Calculations on IrVO5 (C2/c) with r2SCANh yield a net magnetic moment of 0.00 μB/atom.
With hybrid DFT (HSE06), we obtain for trigonal CrTaSiC3 (P3m1) a net magnetic moment of 0.46 μB/atom.
Calculations on rhombohedral InCd3 (R-3m) with r2SCAN+rVV10 yield a net magnetic moment of 0.00 μB/atom.
Calculations on monoclinic TiAl2Cl8 (C2/c) with r2SCAN+U+rVV10 yield a net magnetic moment of 0.00 μB/atom.
With hybrid DFT (HSE06), we obtain for orthorhombic AlEr2S (Cmcm) (remark: 4f moments left out) a net magnetic moment of 0.00 μB/atom.
With r2SCAN+rVV10, we obtain for FeIn2Te4 (I-42m) a net magnetic moment of 0.00 μB/atom.
With r2SCANh, we obtain for triclinic Ti15CuCa16O48 (P-1) (remark: the magnetic order is undecided) a net magnetic moment of 0.01 μB/atom.
Calculations on orthorhombic AlGaPtYb (Pnma) with DFT (r2SCAN) yield a net magnetic moment of 0.00 μB/atom.
With DFT (r2SCAN), we obtain for Ti4AsTe5 (C2/m) a net magnetic moment of 0.00 μB/atom.
Calculations on trigonal Fe8W3Hf (P3m1) with DFT (r2SCAN) yield a net magnetic moment of 1.64 μB/atom.
With hybrid DFT (HSE06), we obtain for HfTi2O6 (Pnma) a net magnetic moment of 0.00 μB/atom.
With DFT (PBEsol), we obtain for Co2V2O7 (C2/c) a net magnetic moment of 0.55 μB/atom.
With DFT (r2SCAN), we obtain for orthorhombic LaAsTe (Pnma) a net magnetic moment of 0.00 μB/atom.
With r2SCAN+rVV10, we obtain for trigonal SnPt2O6 (P-31m) a net magnetic moment of 0.00 μB/atom.
With DFT (r2SCAN), we obtain for rhombohedral Co3MnZrSc (R3m) a net magnetic moment of 0.87 μB/atom.
With DFT (r2SCAN), we obtain for HfZr2N3 (P-3m1) a net magnetic moment of 0.00 μB/atom.
With r2SCAN+rVV10, we obtain for cubic Bi3Sr (Pm-3m) a net magnetic moment of 0.00 μB/atom.
With r2SCAN+U, we obtain for monoclinic Co3NiAgO8 (C2/m) a net magnetic moment of 0.00 μB/atom.
With r2SCAN+rVV10, we obtain for orthorhombic UInCuSe3 (Cmcm) a net magnetic moment of 0.00 μB/atom.
Calculations on tetragonal NiCo14Cr (P4/mmm) with DFT (r2SCAN) yield a net magnetic moment of 1.42 μB/atom.
Calculations on orthorhombic La9BaAs8SeS (Pmmm) with r2SCAN+rVV10 yield a net magnetic moment of 0.00 μB/atom.
Calculations on orthorhombic InTiC (Cmcm) with DFT (r2SCAN) yield a net magnetic moment of 0.00 μB/atom.
Calculations on CrPt6Al (P4/mmm) with DFT (r2SCAN) yield a net magnetic moment of 0.38 μB/atom.
Calculations on monoclinic Mn3BaO6 (C2/m) with DFT (r2SCAN) yield a net magnetic moment of 0.39 μB/atom.